First-principles data

1. Ti2MnCoIr2Ga2 (P-4m2): r2SCAN energy above hull 17 meV/atom, cohesive energy 5.34 eV/atom, states at Fermi level 0.30 per eV per atom, unenhanced Sommerfeld coefficient 5.76 mJ/(mol K²), density 10.9 g/cm³, formation energy with spin-orbit coupling -0.678 eV/atom